Calculated properties

According to PBEsol, Al5N2P2Sb (R3m) (remark: without LO-TO splitting) has a top zone-centre optical mode of 696 cm⁻¹.